Computed values

| compound | symmetry | case | method | remark | result |
|---|---|---|---|---|---|
| Sn3Bi2 | Immm | - | r2SCAN+rVV10 | - | lightness in the CIE L*a*b* color space 92; CIELAB a* -1; b* value -1; C*ab 1 |
| Sc2TiO5 | P21/c | - | HSE06 hybrid DFT | - | energy relative to competing phases -23 meV atom⁻¹ |
| NaYFe2C4 | Amm2 | - | r2SCAN meta-GGA | - | B0 85 GPa |
| PtAu5 | C2/m | - | r2SCAN meta-GGA | metallic, and in good metals electrons carry most of the heat | bulk-to-shear modulus ratio 7.14; vl 3.24 km s⁻¹; shear-wave speed cs 1.11 km s⁻¹; average acoustic velocity 1.27 km s⁻¹; θD 146 K; minimum lattice thermal conductivity κ_min 0.46 W/(m K) |
| delafossite PdCoO2 | R-3m | - | r2SCAN meta-GGA | - | average volume per atom 10.2 Å3/atom |
| ordered Ta₀.₈Nb₀.₂Ru | P4/mmm, #123 | - | r2SCAN meta-GGA | - | distance between the nearest tantalum and ruthenium atoms 2.64 Å; distance between the nearest niobium and ruthenium atoms 2.87 Å |
| Ga₂AlAsSb₂ | P3m1, #156 | uniaxially strained by +1.5% along [0001] | PET-OMat-S (machine-learned potential) | without LO-TO splitting | highest-frequency Γ mode without LO–TO splitting 310 1/cm |
| SrFeF₅ | Immm, #71 | - | r2SCAN+U | - | mean atoms-in-molecules (AIM) charge on Sr 1.75 e; mean atoms-in-molecules (AIM) charge on Fe 2.16 e; mean atoms-in-molecules (AIM) charge on F -0.78 e |
| Ti3MoGa2 | Cmmm | - | r2SCAN meta-GGA | - | D_calc 6.72 g/cm^3; energy relative to competing phases -28 meV atom⁻¹; cohesive energy of the solid 4.70 eV per atom; density of states at the Fermi level 0.29 per eV per atom |
| CaAg2S2 | P-3m1 | - | r2SCAN shifted to the HSE06 gap | - | long-wavelength limit of the optical refractive index n∞ 2.48; high-frequency dielectric constant 6.17; n at 589 nm 2.77; Δn (long-wavelength limit) 0.084; birefringence Δn at 589 nm 0.307; E_onset (direct absorption, α = 1/μm) 1.92 eV |
| skutterudite CeFe₄P₁₂ | - | substitutional C on the P site, Δμ at the growth limit of lowest defect ΔHf | r2SCAN with HSE06 band edges | further charges may be stable | formation energy for EF in the middle of the band gap 3.18 eV |
| Tl3VBr6 | P21/c | - | r2SCAN+U+rVV10 | - | energy above the convex hull 21 meV atom⁻¹; D_calc 5.98 g/cm^3; DFT+SOC formation energy -0.925 eV per atom |
| SrV₂O₆(001) [Pnma] on top of BaSnO₃(110) [Pm3̄m] | - | - | r2SCAN+rVV10 with HSE06 band edges | - | valence band offset ΔEv (positive if lower in the substrate) 0.114 eV; conduction band offset ΔEc (positive if lower in the substrate) 1.74 eV |
| NaFe₂Mo₃O₁₂ | P1̄, #2 | - | HSE06 hybrid DFT | - | max abs(m) in Fe atomic spheres 4.03 Bohr magnetons; max abs(m) in O atomic spheres 0.11 Bohr magnetons |
| Sc5BS4 | I4/m | - | r2SCAN meta-GGA | - | main component Vzz of the EFG tensor at B 0.53 ×10²¹ V/m²; EFG asymmetry parameter η at the B site 0.00; absolute value of the nuclear quadrupole coupling constant of boron 0.521 MHz; highest pure quadrupole resonance frequency of boron 0.261 MHz; main component Vzz of the EFG tensor at S 1.28 ×10²¹ V/m²; EFG asymmetry parameter η at the S site 0.42 |
| Sr₃Pd₄Ga₂ | C2/m, #12 | - | r2SCAN meta-GGA | - | electron occupation of the 4d subshell per palladium atom 9.5; DOS-weighted average of E − EF over occupied Pd 4d states -3.08 eV; electron occupation of the 4s subshell per gallium atom 1.4; DOS-weighted average of E − EF over occupied Ga 4s states -6.42 eV; electron occupation of the 4p subshell per gallium atom 2.5; DOS-weighted average of E − EF over occupied Ga 4p states -2.50 eV |
| ordered Cs₀.₅Rb₁.₅NpS₃ | C2/m, #12 | - | r2SCAN+rVV10 | - | electron effective mass at 12° from [101] 23 mₑ |
| Pb₀.₂₃₃Y₀.₇₆₇Te | Fm3̄m, #225 | random solid solution | r2SCAN+rVV10 | The cell didn't keep the structure that is given, since its atoms moved up to 2.3 Å from their sites, the atoms of one kind of site moved 0.50 Å together and it was strained by 5%, so its values are those of a distorted form | enthalpy of formation -1.32 eV per atom |
| ZnGe₀.₈₉₃Si₀.₁₀₇As₂ | I4̄2d, #122 | random solid solution | r2SCAN meta-GGA | - | average volume per atom 22.4 Å3/atom |
| KZn2(BO3)Cl2 | R32 | electrons | r2SCAN+SOC | - | maximum PF/τ at 300 K 2.9 ×10¹⁰ W/(m K² s); maximum PF/τ at 600 K 8.0 ×10¹⁰ W/(m K² s); maximum PF/τ at 900 K 14 ×10¹⁰ W/(m K² s) |
| ordered Hf₀.₇₅Zr₀.₂₅Se₂ | P2/m, #10 | - | HSE06 hybrid DFT | - | calculated direct gap Eg,dir 0.676 eV |
| RuSiP₃O₁₁ | R3̄c, #167 | - | r2SCAN meta-GGA | - | u_rms of O along c at 298 K 0.100 Å; rms vibrational amplitude of oxygen in a direction perpendicular to c at 298 K 0.096 Å |
| NiSeO₂ | P1, #1 | T = 300 K | r2SCAN+U | - | a-axis phonon thermal conductivity κph 3.4 W/(m K); lattice thermal conductivity along the b axis 2.5 W/(m K); lattice thermal conductivity κl in the c direction 4.1 W/(m K) |
| AsTeSe₃(102̄) surface | P2₁/m, #11 | - | r2SCAN+rVV10 | perhaps lowered by a distortion | surface formation energy 0.18 J/m² |